Compound; Symmetry; Case; Method; Result; measured
Ca2TaWO6; R3; -; r2SCAN+U; "isochoric heat capacity C_V at T = 50 K 34 J/(mol K); isochoric heat capacity C_V at T = 100 K 91 J/(mol K); isochoric heat capacity C_V at T = 200 K 163 J/(mol K); isochoric heat capacity C_V at T = 298 K 198 J/(mol K); isochoric heat capacity C_V at T = 600 K 233 J/(mol K); isochoric heat capacity C_V at T = 1000 K 243 J/(mol K)"; -
MgAgAs-type PrPtBi; -; -; ab initio molecular dynamics (r2SCAN, at a learned potential's melting point); "AIMD enthalpy change on melting 110.4 kJ/mol; volume expansion on melting ΔV/V_s 4.8 %; solid-phase volume V_s at the calculated T_m (AIMD) 28.84 Å^3/atom; melt density from ab initio molecular dynamics at the calculated melting temperature 9.98 g/cm3; mean self-diffusion coefficient D of the liquid at the calculated melting temperature from ab initio molecular dynamics 1.9 10⁻⁵ cm²/s; liquid-phase Fermi-level DOS from first-principles molecular dynamics at the computed melting point 0.53 per eV and atom"; -
NbCoB3; Cmcm; -; r²SCAN; "energy above the hull (EAH) 9 meV/atom; energy of cohesion 6.51 eV atom⁻¹; total DOS at the Fermi energy 0.26 per eV per atom; band-structure Sommerfeld coefficient γ_band 3.10 mJ/(mol K²); density 7.07 g/cm3"; -
VFeSb(11-20) slab; P63/mmc; 4.3 Å slab; PBEsol+DMFT; Sommerfeld parameter γ 30.33 mJ/(mol K²); -
Ti13Fe2; P-1; -; r²SCAN; "energy above the hull (EAH) 113 meV/atom; energy of cohesion 4.63 eV atom⁻¹; total DOS at the Fermi energy 0.97 per eV per atom; band-structure Sommerfeld coefficient γ_band 34.4 mJ/(mol K²); density 4.98 g/cm3"; -
CuAl with 4 of 10 Cu atoms replaced by Ni; -; -; r²SCAN; "relative volume of formation -2.22 %; enthalpy of formation -0.407 eV/atom; energy relative to competing phases 0.030 eV/atom"; -
rocksalt HfN; Fm-3m; -; r²SCAN; "isochoric heat capacity C_V at T = 50 K 9.4 J/(mol K); isochoric heat capacity C_V at T = 100 K 20.0 J/(mol K); isochoric heat capacity C_V at T = 200 K 32.6 J/(mol K); isochoric heat capacity C_V at T = 298 K 39.8 J/(mol K); isochoric heat capacity C_V at T = 600 K 47.0 J/(mol K); isochoric heat capacity C_V at T = 1000 K 48.8 J/(mol K)"; heat capacity 40.4 J/(mol K)
Ba2MgZnBi4; I-4m2; -; r2SCAN+rVV10; "energy above the hull (EAH) 4 meV/atom; energy of cohesion 2.99 eV atom⁻¹; total DOS at the Fermi energy 0.13 per eV per atom; band-structure Sommerfeld coefficient γ_band 2.40 mJ/(mol K²); density 7.61 g/cm3; E_form (SOC) -0.710 eV atom⁻¹"; -